TiPd8Al2 in Immm by DFT-r2SCAN => bulk resistivity times mean free path along the axis where the product is largest 17.7 ×10⁻¹⁶ Ω m²
AgPrOSe in P4/nmm by DFT-r2SCAN (remark: 4f levels left out) => hull distance 0.0 meV/atom, mass per unit volume 7.21 g/cm³
ordered Ag<sub>2</sub>Se<sub>0.5</sub>S<sub>0.5</sub> in P4mm by DFT-r2SCAN => effective mass of holes in the a–b plane 0.46 m_0, m<sub>h</sub>* (∥ c) 0.62 m_0
lukkulaisvaaraite (Pd<sub>14</sub>Ag<sub>2</sub>Te<sub>9</sub>) by DFT-r2SCAN => ratio of absorption cross-section to particle volume for a small sphere suspended in water at wavelengths of 400 to 700 nm 23 μm²/μm³, ratio of absorption cross-section to particle volume for a small sphere suspended in water at wavelengths of 700 to 1350 nm 4.6 μm²/μm³
TcC<sub>4</sub>H<sub>6</sub>S<sub>4</sub> in C2/m by DFT-HSE06 => computed bandgap energy 2.34 eV
K2MoO2(P2O7) in C2/c by DFT-r2SCAN => average net Bader charge per K atom 0.90 e, average net Bader charge per Mo atom 2.85 e, average net Bader charge per P atom 3.87 e, average net Bader charge per O atom -1.38 e
ordered Mg<sub>2</sub>RuGe<sub>0.5</sub>Si<sub>0.5</sub> in P-6m2 by DFT-r2SCAN => unscreened Drude plasma energy 5.17 eV, lowest unscreened intraband plasma energy over electric-field directions 3.16 eV, lowest plasmon frequency 16.79 eV, LSPR quality factor −ε′/ε″ (λ = 633 nm) 0.31, solar energy absorption of an opaque layer 45 %
ordered ZnS<sub>0.25</sub>Se<sub>0.5</sub>Te<sub>0.25</sub> in Amm2 by PET-OMAD-S (machine-learned potential) (remark: without LO-TO splitting) => highest optical phonon frequency at Γ 280 cm⁻¹
PtOsSc<sub>2</sub> in Fm-3m by DFT-r2SCAN => density of states at the Fermi level with spin-orbit coupling 0.20 per eV per atom, atomization energy per atom with SOC 6.13 eV atom⁻¹
Sc2FeRh in P4/mmm by DFT-r2SCAN => real part of the dielectric function at 633 nm 0.56, imaginary part of the dielectric function at 633 nm 14
CsCl-type caesium bromide in Pm-3m by PBE0 => bulk modulus K 13 GPa; vs experiment: bulk modulus = 15.5 GPa (CsCl type, mean cation polyhedral modulus, equals crystal's by symmetry)
tetragonal lead titanium oxide in P4mm by PBE0-1/3 => computed widest band gap in the vicinity of the Fermi level 4.603 eV, computed highest occupied to lowest unoccupied eigenvalue gap 4.603 eV